BiZn₂Au₂ (I4/mmm); r²SCAN; formation enthalpy -0.10 eV per atom
ScTeS (C2/m); r²SCAN; formation enthalpy -1.47 eV per atom
Mg₂Hg₂S₃Te (Cm); PBEsol+D3 (remark: doubtful: it includes the strain energy of another functional's geometry); formation enthalpy -0.70 eV per atom
NiMgTb (Cmcm); r²SCAN; formation enthalpy -0.31 eV per atom
BaAl₂O₄ (barium aluminate) (Ama2); r²SCAN; formation enthalpy -3.33 eV per atom; vs observed: BaAl2O4 (P63): formation enthalpy = -2326 kJ/mol
Rh₄CrMg₃ (P4/mmm); r²SCAN; formation enthalpy -0.40 eV per atom
Pt₄VMnTa₂ (Cmmm); MS-B86bl (remark: doubtful: it includes the strain energy of another functional's geometry); formation enthalpy -0.68 eV per atom
LuLi₃I₆ (C2); r²SCAN; formation enthalpy -1.44 eV per atom
In₃PAs₂ (I4/mmm); HSE06 (remark: doubtful: it includes the strain energy of another functional's geometry); formation enthalpy -0.05 eV per atom
V₂P₃ (C2/m); r²SCAN; formation enthalpy -0.72 eV per atom
VMg₅Cl₁₂ (C2/m); r2SCAN+U+rVV10; formation enthalpy -2.07 eV per atom
Ti2SiN (R-3m); MS-PBEl; formation enthalpy -1.05 eV per atom
MnAgAu2 (I-4m2); r²SCAN; formation enthalpy -0.18 eV per atom
SrSnS2 (Amm2); RPA@r2SCAN; formation enthalpy -1.52 eV per atom
Co₃Cu₆Y₃Ba₆O₂₂ (P2/m); r2SCAN+U; formation enthalpy -2.15 eV per atom
V5MoN6 (P-62m); PET-OMat-S (machine-learned potential); formation enthalpy -1.13 eV per atom
Pt₁₁Ge₆ (Amm2); GGA-PBEsol; formation enthalpy -0.39 eV per atom
GaInLi₂S₄ (I4̄); r²SCAN; formation enthalpy -1.18 eV per atom
V₃BaO₈ (P2₁/m); BEEF-vdW (remark: doubtful: it includes the strain energy of another functional's geometry); formation enthalpy -2.61 eV per atom
Ta₃BaO₈ (C2/m); r²SCAN; formation enthalpy -2.99 eV per atom
AlPdRhMn (I4̄m2); r²SCAN; formation enthalpy -0.79 eV per atom
GaTlNa₂F₆ (R3); r²SCAN; formation enthalpy -2.76 eV per atom
V₃SrO₉ (C222₁); r2SCAN+U; formation enthalpy -2.36 eV per atom
BiMg3O5 (P-1), no spin; r2SCAN+rVV10; formation enthalpy -2.33 eV per atom